First-principles data

Q: What does r2SCAN give for Pr$_{4}$Si$_{3}$S$_{12}$ (space group R3c)?
A: The bulk modulus is 59 GPa.

Q: What does r2SCAN give for PbAs2O6 (space group P-31m)?
A: The bulk modulus is 130 GPa.